Q: What does DFT (PBEsol) give for Mg2Cd3Se3Te2 [R3m]?
A: The unit-cell volume (hexagonal axes) is 893.6 Å³ and the number of formula units Z is 3.

Q: What does DFT-LDA give for Cd3HgSe3Te [P3m1]?
A: The unit-cell volume is 231.2 Å³ and the number of formula units Z is 1.